With a learned potential, on a structure that the potential relaxed and DFT didn't, we obtain for Mg4Au5Hg2 (space group I4/mmm, tetragonal) a volume by a learned potential, on a structure that it relaxed and DFT didn't of 17.71 Å³ per atom, a formation energy by a learned potential, on a structure that it relaxed and DFT didn't of -0.393 eV per atom and an energy above rivals by a learned potential, on a structure that it relaxed and DFT didn't of 18 meV per atom.